Calculated properties

Compound, Symmetry, Theory, Result
CaLa2HfO6, P21/c, LDA, volume of the conventional unit cell 276.4 Å³; number of formula units Z 2; volume per atom 13.82 Å³
Cu1 Hf1 Zr2, "P4/mmm, tetragonal", r²SCAN, volume of the conventional unit cell (4 atoms) 79.99 Å³
Al7 Ca3 Pd4, "C2/m, monoclinic", r²SCAN, volume of the conventional unit cell 522.2 Å³; number of formula units Z 2
Cu5CoPt2Ni6, Cm, PBEsol, volume of the conventional unit cell (28 atoms) 322.4 Å³
defect chalcopyrite HgGa2Se4, "I-4, tetragonal", PW91, volume of the conventional unit cell (14 atoms) 373.1 Å³
Au1 Mg1 Zn1 Zr1, "F-43m, cubic", MS-PBEl, volume of the conventional unit cell (Z = 4) 289.2 Å³
O4 Si1 Ti1, "Cmmm, orthorhombic", PET-OMAD-S (machine-learned potential), volume of the conventional unit cell (Z = 2) 109.0 Å³
Ca2 Cl1 Cr1 O3, "P4/nmm, tetragonal", r2SCAN+rVV10, volume of the conventional unit cell 195.3 Å³; number of formula units Z 2